[DFT-r2SCAN] MgCd2Se2S (Cmc21): volume of the conventional unit cell (24 atoms) = 640.8 Å³
[DFT-PBE] Pt (platinum): volume of the conventional unit cell (4 atoms) = 62.43 Å³
[DFT (LDA)] Heusler Co2MnGa (#225): volume of the conventional unit cell = 174.0 Å³, number of formula units Z = 4
[DFT-PBE] cubic spinel trigermanium tetranitride: volume of the conventional unit cell (Z = 8) = 574.3 Å³, volume per atom = 10.25 Å³